optB88-vdW gives ScNb$_{2}$Si$_{2}$ in P4/mbm, #127 a volume of the unit cell (Z = 2) of 166.4 Å³ and a volume per atom of 16.64 Å³.
PET-OMAD-S+D3(BJ) (machine-learned potential) gives Bi$_{3}$InS$_{3}$Se$_{3}$ in R3m, #160 a unit-cell volume (hexagonal axes, Z = 3) of 732.4 Å³.
DFT-PBE predicts that magnesium gallate in R3m, #160 has a cell volume V (hexagonal axes) of 448.8 Å³ and a number of atoms in the cell of 42.
r²SCAN+rVV10 gives Bi2 K2 Sr1 Zn1 in Pmc2₁, No. 26 a volume of the conventional unit cell (Z = 2) of 400.4 Å³ and a volume per atom of 33.37 Å³.
MACE-MPA-0 (machine-learned potential) predicts that CoPd in P-6m2, #187 has a unit cell volume of 26.89 Å³ and a number of formula units Z of 1.
optB86b-vdW predicts that GeBrCl in Pmm2, #25 has a unit cell volume of 82.62 Å³ and a number of formula units Z of 1.
r²SCAN+rVV10 gives Zr$_{10}$Sn$_{5}$Bi$_{3}$ in P-62m, #189 a unit cell volume of 405.0 Å³ and a number of atoms in the cell of 18.
rev-vdW-DF2 predicts that BaPo2 in P42/mnm has a unit cell volume of 301.9 Å³, a number of atoms in the cell of 6 and a volume per atom of 50.31 Å³.
DFT-PBE gives Li6NH3 in C2/c a conventional cell volume of 423.2 Å³, a number of atoms in the cell of 40 and a volume per atom of 10.58 Å³.
r²SCAN+U gives LiFe$_{2}$V$_{3}$O$_{8}$ in P4$_{3}$32, #212 a volume of the conventional unit cell of 579.6 Å³ and a number of atoms in the cell of 56.
DFT-PBEsol predicts that Ca2Al3 in Fdd2 has a volume of the unit cell of 952.3 Å³ and a number of atoms in the cell of 40.
DFT-PBEsol gives InAuO in P4/mmm, #123 a cell volume V of 51.31 Å³ and a number of atoms in the cell of 3.